DFT results

* InₓAl₁₋ₓAs (x = 0.25)/AlAs interface on a (110) In₀.₇₅Ga₀.₂₅P substrate: HSE06 + SOC conduction band offset ΔE_c (positive if lower in the first layer) -0.121 eV, valence band offset ΔE_v (positive if lower in the second layer) 0.0918 eV, calculated E_g(first layer) 1.94 eV, calculated E_g(second layer) 1.91 eV
* InAs/AlₓGa₁₋ₓSb (x = 0.375) interface on a (110) InAs substrate: HSE06 + SOC conduction band offset ΔE_c (positive if lower in the first layer) 1.211 eV, valence band offset ΔE_v (positive if lower in the second layer) -0.499 eV, calculated E_g(first layer) 0.300 eV, calculated E_g(second layer) 1.012 eV
* InₓAl₁₋ₓAs (x = 0.125)/InₓGa₁₋ₓAs (x = 0.0625) interface on a (110) In₀.₁₂₅Al₀.₈₇₅As substrate: HSE06 + SOC conduction band offset ΔE_c (positive if lower in the first layer) -0.401 eV, valence band offset ΔE_v (positive if lower in the second layer) -0.494 eV, calculated E_g(first layer) 1.951 eV, calculated E_g(second layer) 1.055 eV
* BaZrₓSn₁₋ₓO₃ (x = 0.25)/SrZrO₃ interface on a (001) SrZrO₃ substrate: a dielectric-dependent hybrid + SOC (remark: this method failed a lab check: barrier for electrons) conduction band offset ΔE_c (positive if lower in the first layer) 1.15 eV
* Zn₀.₁₂₅Cd₀.₄₃₇₅Mg₀.₄₃₇₅S/ZnS₀.₃₁₂₅Se₀.₅Te₀.₁₈₇₅ interface on a (001) GaAs substrate: HSE06 + SOC conduction band offset ΔE_c (positive if lower in the first layer) 0.226 eV, valence band offset ΔE_v (positive if lower in the second layer) -1.221 eV, calculated E_g(first layer) 3.110 eV, calculated E_g(second layer) 2.115 eV
* Al₀.₈₁₂₅Ga₀.₁₈₇₅As₀.₅₆₂₅P₀.₄₃₇₅/AlAs₁₋ₓPₓ (x = 0.375) interface on a (001) GaP₀.₉₃₇₅Sb₀.₀₆₂₅ substrate: HSE06 + SOC conduction band offset ΔE_c (positive if lower in the first layer) -0.098 eV, valence band offset ΔE_v (positive if lower in the second layer) 0.070 eV, calculated E_g(first layer) 1.872 eV, calculated E_g(second layer) 1.845 eV
* Si/Ge on Si(001): HSE06 + SOC conduction band offset ΔE_c (positive if lower in the first layer) 0.392 eV, valence band offset ΔE_v (positive if lower in the second layer) -1.060 eV, calculated E_g(first layer) 1.123 eV, calculated E_g(second layer) 0.455 eV [expt.: the interface of Si with Ge: conduction band offset = 0.23 eV (in size, 298 K, n-Ge on p-Si heterojunction, capacitance-voltage), valence band offset = 0.83 eV (Ge's edge is the higher, (100) face, pseudomorphic, strained Ge on Si substrate, X-ray photoelectron spectroscopy)]
* Al₀.₃₁₂₅Ga₀.₆₈₇₅As₀.₄₃₇₅P₀.₅₆₂₅/GaAs₁₋ₓPₓ (x = 0.75) interface on a (001) AlP substrate: HSE06 + SOC conduction band offset ΔE_c (positive if lower in the first layer) 0.173 eV, valence band offset ΔE_v (positive if lower in the second layer) -0.046 eV, calculated E_g(first layer) 1.918 eV, calculated E_g(second layer) 2.045 eV